{"compound": "Na2CuAsS4", "space_group": "I-4", "method": "r²SCAN, static, by perturbation theory", "static Kurtz–Perry effective NLO coefficient d_KP [pm/V]": 71.87, "max. static d_eff (all polarizations parallel) [pm/V]": 98.19}